Simulation summary

## CGe2SnZr2 in I-4m2
PBE results
unit cell volume (Z = 2): 290.9 Å³
volume per atom: 24.24 Å³

## OY2 in P6_3mc
PBEsol results
unit cell volume: 119.1 Å³
number of formula units Z: 2
volume per atom: 19.85 Å³

## IrRhSn4 in P4/mmm
MS-B86bl results
volume of the conventional unit cell (Z = 1): 127.8 Å³
volume per atom: 21.30 Å³

## rhombohedral bismuth triiodide
PET-MAD-S 1.6+D3(BJ) (machine-learned potential) results
volume of the conventional unit cell (hexagonal axes): 1015 Å³
number of formula units Z: 6

## CuAl2-type iron digermanide
PBE results
volume of the unit cell (Z = 4): 172.9 Å³

## Bi3GeS6 in Cmc21
r2SCAN+rVV10 results
volume of the unit cell (Z = 4): 1001 Å³
volume per atom: 25.02 Å³

## MgLaAgSi2 in I-4m2
TPSS results
cell volume: 202.6 Å³
number of formula units Z: 2

## CuGa3Ge in P3_121
r2SCAN results
unit cell volume (Z = 3): 253.3 Å³

## PbTe4Y5 in Immm
r2SCAN+rVV10 results
unit cell volume (Z = 2): 587.4 Å³

## cubic perovskite BaRuO3 in Pm-3m
MACE-MPA-0 (machine-learned potential) results
volume of the unit cell (5 atoms): 67.10 Å³
volume per atom: 13.42 Å³

## Ag3Pd5 in Cm
EAM (force field) results
unit cell volume (16 atoms): 247.8 Å³

## Sc2Se2Te2Zn in C2
PBE results
volume of the unit cell (14 atoms): 449.8 Å³
volume per atom: 32.13 Å³

## Ti6BGa2 in P-62m
PBEsol results
volume of the unit cell (9 atoms): 134.1 Å³

## MoN24Ta3W12 in P6_3/mcm
r2SCAN results
unit-cell volume: 892.0 Å³
number of formula units Z: 2
volume per atom: 11.15 Å³

## Hf2Si3C5 in R3m
MACE-MPA-0 (machine-learned potential) results
unit cell volume (hexagonal axes): 394.6 Å³
number of atoms in the cell: 30
volume per atom: 13.15 Å³

## CdHgTe5Zn3 in Imm2
LDA results
volume of the conventional unit cell: 595.5 Å³
number of atoms in the cell: 20

## CaFSbTe2 in P4/nmm
PET-MAD-S 1.6+D3(BJ) (machine-learned potential) results
cell volume: 264.8 Å³
number of atoms in the cell: 10

## AlLa2O6Sc in P-6m2
PBE results
unit cell volume (Z = 1): 145.4 Å³

## FeIr2 in Cm
r2SCAN results
conventional cell volume: 163.7 Å³
number of formula units Z: 4

## Ag2CuSbTe4 in I-42m
r2SCAN+rVV10 results
cell volume (Z = 2): 491.4 Å³

## C17H16N4S in P-1
r2SCAN+rVV10 results
volume of the unit cell (76 atoms): 729.6 Å³

## paraelectric LiNbO3 in R-3c
PBE results
volume of the conventional unit cell (hexagonal axes, 30 atoms): 325.5 Å³

## Hg2Se3TeZn2 in Cm
Stillinger-Weber (force field) results
cell volume V: 428.2 Å³
number of formula units Z: 2

## NaRhTe2 in R-3m
PBEsol results
conventional cell volume (hexagonal axes, Z = 3): 299.0 Å³